Simulation summary

[HSE06] CuZnGaSe3 [No. 8]: volume of the unit cell = 270.5 Å³, number of atoms in the cell = 12, volume per atom = 22.54 Å³
[MEAM (force field)] Ni2Co7 [No. 71]: cell volume = 198.5 Å³, number of atoms in the cell = 18, volume per atom = 11.03 Å³